{"formula": "Ge1 In2 Te1", "sg": "I-42d, No. 122", "case": "gap: own, wavelength: 589, thickness: 500", "xc": "r²SCAN with independent particles and r²SCANh's gap, at long wavelengths", "n(0) (IPA)": 3.531, "IPA birefringence Δn(0) in the static limit": 0.015}